AgPdF6 (P-1) by r2SCAN+rVV10 => conventional cell volume (Z = 1) 102.4 Å³, volume per atom 12.80 Å³